DFT results

silver cobalt chloride AgCoCl₃ (C2/c) | r2SCAN+U+rVV10 | electron effective mass: 8.70 m0
C₁₀H₆Cd₂O₁₀ (C2/c) | r2SCAN+rVV10 | electron effective mass: 3.70 m0
magnesium scandium hafnium oxide MgSc₂HfO₆ (R3) | r2SCAN meta-GGA | electron effective mass: 3.80 m0
NaCa3OsO6 (R-3c) | r2SCAN meta-GGA | electron effective mass: 6.60 m0
aluminum oxide Al₂O₃ (C2/c) | r2SCAN meta-GGA | electron effective mass: 0.45 m0
AgBi₂FO₃ (P2₁/m) | r2SCAN+rVV10 | electron effective mass: 0.80 m0
Ga4BP5 (R3m) | HSE06 hybrid DFT | electron effective mass: 0.24 m0
RbYMo2O8 (P-3m1) | r2SCAN meta-GGA | electron effective mass: 1.70 m0
rubidium calcium magnesium arsenide Rb₂CaMgAs₂ (P4̄m2) | HSE06 hybrid DFT | electron effective mass: 0.18 m0
calcium titanium vanadium oxide CaTiVO₅ (C2/c) | r2SCAN+U | electron effective mass: 1.30 m0
As₂S₂Se (R3m) | HSE06+D3(BJ) | electron effective mass: 0.23 m0
B₂KO₆Sb (R3̄) | optB88-vdW | electron effective mass: 0.93 m0
Ba2MgCrO6 (Fm-3m) | DFT (PBEsol) | electron effective mass: 0.99 m0
Rb3GaSe3 (C2/m) | r2SCAN+rVV10 | electron effective mass: 0.30 m0
lanthanum silver zinc arsenide LaAgZnAs₂ (P3m1) | r2SCAN meta-GGA | electron effective mass: 0.33 m0
In4GeSb2Te (I-42m) | r2SCAN+rVV10 | electron effective mass: 0.02 m0